First-principles data

DFT (r2SCAN) predicts that nickel-zirconium-silicon glass (62 at.% Ni, 25 at.% Zr and 13 at.% Si) (remark: a learned potential made the glass; this method failed its lab check) has a total thermal conductivity (100 K) of 1.90 W/(m K), a total thermal conductivity (150 K) of 2.69 W/(m K), a total thermal conductivity (200 K) of 3.42 W/(m K), a total thermal conductivity (250 K) of 4.14 W/(m K), a total thermal conductivity (400 K) of 6.30 W/(m K) and a total thermal conductivity (500 K) of 7.75 W/(m K).
DFT (r2SCAN) predicts that amorphous Cu31Zr27Zn26Si16 (remark: a learned potential made the glass; some cells are partly ordered; this method failed its lab check) has a total thermal conductivity (100 K) of 1.65 W/(m K), a total thermal conductivity (150 K) of 2.32 W/(m K), a total thermal conductivity (200 K) of 2.96 W/(m K), a total thermal conductivity (250 K) of 3.58 W/(m K), a total thermal conductivity (400 K) of 5.45 W/(m K) and a total thermal conductivity (500 K) of 6.70 W/(m K).
DFT (r2SCAN) predicts that Mo7B3 glass (remark: a learned potential made the glass; this method failed its lab check) has a total thermal conductivity (600 K) of 11.6 W/(m K).
DFT (r2SCAN) gives zirconium-copper-tantalum-phosphorus glass (32 at.% Zr, 31 at.% Cu, 19 at.% Ta and 18 at.% P) (remark: a learned potential made the glass; this method failed its lab check) a total thermal conductivity (600 K) of 7.92 W/(m K).
DFT (r2SCAN) predicts that nickel-tantalum-silicon glass (61 at.% Ni, 29 at.% Ta and 10 at.% Si) (remark: a learned potential made the glass; this method failed its lab check) has a total thermal conductivity (100 K) of 1.80 W/(m K), a total thermal conductivity (150 K) of 2.56 W/(m K), a total thermal conductivity (200 K) of 3.27 W/(m K), a total thermal conductivity (250 K) of 3.98 W/(m K), a total thermal conductivity (400 K) of 6.08 W/(m K) and a total thermal conductivity (500 K) of 7.49 W/(m K).
DFT (r2SCAN) predicts that amorphous Zr63Ti24Al13 (remark: a learned potential made the glass; this method failed its lab check) has a total thermal conductivity (600 K) of 9.92 W/(m K).
DFT (r2SCAN) gives zirconium-tantalum-boron glass (60 at.% Zr, 14 at.% Ta and 26 at.% B) (remark: a learned potential made the glass; this method failed its lab check) a total thermal conductivity (600 K) of 8.76 W/(m K).